Ag3Li4KF12 (No. 204) by r2SCAN meta-GGA → mean interband ε2 from 800 to 2500 nm 0.05
RhAuZn2 (I4/mmm) by r2SCAN meta-GGA → mean interband ε2 from 800 to 2500 nm 16